Ti4Mn2Ga3C3 in C2/c by r2SCAN => Mn magnetic moment 2.72 μ_B
intermetallic TaNbCrMn in F-43m, #216 by r2SCAN => Ta magnetic moment -0.22 μ_B, Nb magnetic moment -0.27 μ_B, Cr magnetic moment 0.70 μ_B, Mn magnetic moment 0.67 μ_B
intermetallic Sr2Rh3Ir in R-3m, #166 by r2SCAN => Rh magnetic moment 0.20 μ_B, Ir magnetic moment 0.34 μ_B
AgCuPdF6 in P42nm by r²SCAN+U => Ag magnetic moment 0.33 μ_B, Cu magnetic moment 0.77 μ_B, Pd magnetic moment -1.01 μ_B
EuNpO4(OH)·H2O in P-1, #2 by r2SCAN => Eu magnetic moment 6.07 μ_B
Sr2NiCmO6 in Fm-3m by r²SCAN+U => Ni magnetic moment 1.30 μ_B, μ_Cm 4.79 μ_B, O magnetic moment -0.12 μ_B
intermetallic LaScNi17 in R3m, #160 by r2SCAN => La magnetic moment -0.11 μ_B, Sc magnetic moment -0.14 μ_B